Computed values

| formula | space group | functional | remark | result |
|---|---|---|---|---|
| ScV2H7 (scandium vanadium hydride) | I41md | DFT-r2SCAN | - | conventional cell volume (Z = 4) 263.2 Å³; volume per atom 6.580 Å³ |
| Sr2Mn4SiGe3 | Amm2 | DFT-PBEsol | doubtful: it relaxed to a cell whose proportions differ from the given one's by over 8% | unit cell volume 355.5 Å³; number of atoms in the cell 20 |
| MgRu2CoC (magnesium ruthenium cobalt carbide) | P4/mmm | MACE-MPA-0 (machine-learned potential) | - | cell volume (Z = 1) 61.93 Å³ |
| intermetallic TiTaRuAl5 | P4/mmm | DFT-r2SCAN | - | unit-cell volume (Z = 1) 122.1 Å³; volume per atom 15.26 Å³ |
| ZnBeO2 (zinc beryllium oxide) | Pna21 | DFT-r2SCAN | - | unit cell volume (16 atoms) 144.0 Å³ |
| KCdP (potassium cadmium phosphide) | P63/mmc | PBEsol+D3(BJ) | - | cell volume (6 atoms) 152.9 Å³; volume per atom 25.48 Å³ |
| GaSi18As6 | P-31m | DFT-r2SCAN | - | volume of the unit cell (Z = 1) 546.2 Å³ |
| Hf2Sn2PI | P4mm | DFT-PBEsol | - | unit cell volume (Z = 1) 132.4 Å³ |